First-principles data

ZnPd6Zr [P4/mmm, tetragonal] by r²SCAN -> average interband ε₂ between 800 and 2500 nm 26
Sr3As2O8 [R-3m, rhombohedral], (0001) face by r²SCAN+rVV10 -> surface ionization potential (IP) 4.91 eV
NpCu2Ba2Se5 [C2/m, monoclinic], 237Np Mössbauer parameters by r²SCAN+rVV10 -> Np Mössbauer isomer shift with respect to NpAl2 6 mm/s
Sn2ZrBa3O9 [P-3m1, trigonal], (01-12) face, terminated by a half-occupied layer of O, with BaSnO, 2 O and BaZrO beneath by r²SCAN -> E_surf 1.28 J m-2